DFT results

## rhombohedral Tl₆HgBr₈ (No. 148)
DFT-HSE06 results
theoretical minimum direct band gap: 2.81 eV
bandgap calculated with spin–orbit coupling (SOC): 2.55 eV
theoretical minimum direct band gap with spin-orbit coupling: 2.73 eV

## rhombohedral ScZn₂SbO₆ (No. 146)
DFT-r2SCAN results
lowest ω_opt(Γ) (< 0 if imaginary): 101.8 cm-1
average high-frequency dielectric constant: 4.224
mean long-wavelength refractive index: 2.055
optical anisotropy Δn (ne − no): -0.032

## cubic SrMnGa₃ (No. 221)
DFT-r2SCAN results
elastic modulus c11: 182 GPa
elastic modulus c12: -4.1 GPa
elastic modulus c44: 18.3 GPa

## ZnMnSn2O6 (R3)
r2SCAN+U results
∂Eg/∂p: 6.1 meV/GPa
theoretical derivative of the band gap with respect to ln V: -0.95 eV
theoretical change in the smallest direct energy gap per unit volumetric strain: -0.96 eV
d ln μ/d ln V of the magnetic moment μ: 0.03
inverse volume compressibility: 157 GPa

## Sr2CdZnO2Se2 (P3m1), neutral Cd vacancy, Cd-rich
DFT-r2SCAN results
net magnetic moment change Δμ: 0.0 Bohr magnetons

## Ba2MoN2 (Pnma)
DFT-r2SCAN results
D_calc: 5.92 g/cc
cohesive energy of the solid: 4.57 eV per atom
electronic density of states at the Fermi level N(EF): 0.452 per eV per atom

## Pt2ZrGa (Cmcm), dilute Si solute
DFT-r2SCAN results
remark: it replaces Ga
ΔH_sol at saturation: 0.04 eV
volume change of the host lattice: -2.2 Å³ per solute atom

## tetragonal Sn₅PSe₄ (No. 139)
r2SCAN+rVV10 results
number of 5s electrons per tin atom in filled states: 1.8
occupied Sn 5s band centre relative to EF: -6.13 eV
number of 5p electrons per tin atom in filled states: 1.8
number of 3p electrons per phosphorus atom in filled states: 3.7
occupied P 3p band centre relative to EF: -3.01 eV
number of 4p electrons per selenium atom in filled states: 4.5